DFT results

Bi$_2$Te$_2$Se (space group No. 11) by MACE-MPA-0+D3(BJ) (machine-learned potential) => unit cell volume 323.4 Å³, number of atoms in the cell 10, volume per atom 32.34 Å³
Pb$_2$CoIr (space group No. 123) by GGA-PBEsol => cell volume 72.55 Å³, number of formula units Z 1, volume per atom 18.14 Å³
ordered Ba$_{0.5}$Sr$_{0.5}$TiO$_3$ (space group No. 99) by MACE-MPA-0+D3(BJ) (machine-learned potential) => conventional cell volume (10 atoms) 125.2 Å³, volume per atom 12.52 Å³
SnAs$_2$ (space group No. 58) by r²SCAN => volume of the unit cell (6 atoms) 150.1 Å³
Ni$_2$Pd (space group No. 164) by PET-OMat-S (machine-learned potential) => volume of the conventional unit cell 37.48 Å³, number of formula units Z 1
anatase TiO2 (space group I41/amd) by RPBE => unit cell volume (12 atoms) 143.7 Å³, volume per atom 11.97 Å³
TiMgF$_6$ (space group No. 225) by r2SCAN+D3(BJ) => conventional cell volume 451.3 Å³, number of formula units Z 4
IrLaGe (space group No. 109) by r²SCAN => unit cell volume (Z = 4) 272.4 Å³
ZrNiTe$_2$ (space group No. 156) by r2SCAN+rVV10 => conventional cell volume (Z = 1) 93.60 Å³, volume per atom 23.40 Å³
SnTiSr$_2$O$_6$ (space group No. 123) by rigid-ion Morse (force field) => unit-cell volume 127.8 Å³, number of atoms in the cell 10, volume per atom 12.78 Å³
ordered PbSi$_{0.5}$Ge$_{1.5}$ (space group No. 8) by PET-OMat-S (machine-learned potential) => unit-cell volume 346.7 Å³, number of atoms in the cell 12
AgAu(OH)2 (space group C2) by r2SCAN+rVV10 => unit cell volume (Z = 2) 140.9 Å³